Crystal, Symmetry, Functional, Density [g/cm³], Cohesive energy [eV/atom], States at Fermi level [per eV per atom]
HfRh, Pm-3m, r²SCAN, 13.56, 6.78, 0.864